{"compound": "B20 CoSi", "space_group": "P213", "method": "r²SCAN+rVV10", "net moment per formula unit [μB]": 0.00}
{"compound": "MnFe4Pd2Ni", "space_group": "P4/mmm", "method": "DFT-PBEsol", "remark": "another spin order may be lower", "net moment per formula unit [μB]": 15.34}
{"compound": "RuPd2Pt8", "space_group": "C2/m", "method": "DFT-r2SCAN", "net moment per formula unit [μB]": 5.07}
{"compound": "ScFeP", "space_group": "Pnma", "method": "DFT-r2SCAN", "net moment per formula unit [μB]": 2.01}
{"compound": "TiO2", "space_group": "P4/nmm", "method": "r²SCAN+D4", "net moment per formula unit [μB]": 0.00}
{"compound": "Ga2S3", "space_group": "P42nm", "method": "HSEsol", "net moment per formula unit [μB]": 0.00}
{"compound": "La3NpO8", "space_group": "Pm-3m", "method": "DFT-r2SCAN", "net moment per formula unit [μB]": 0.00}
{"compound": "Mo2CrN", "space_group": "P63/mmc", "method": "r²SCAN+rVV10", "remark": "another spin order may be lower", "net moment per formula unit [μB]": 2.66}
{"compound": "TiNbO4", "space_group": "Cmmm", "method": "DFT-PBEsol", "net moment per formula unit [μB]": 0.00}
{"compound": "BaTa18Mo16As4", "space_group": "P4/mmm", "method": "r²SCAN+rVV10", "net moment per formula unit [μB]": 0.00}
{"compound": "YGa2", "space_group": "P6/mmm", "method": "DFT-PBE", "net moment per formula unit [μB]": 0.00}
{"compound": "NaLu2F7", "space_group": "R-3m", "method": "DFT-r2SCAN", "net moment per formula unit [μB]": 0.00}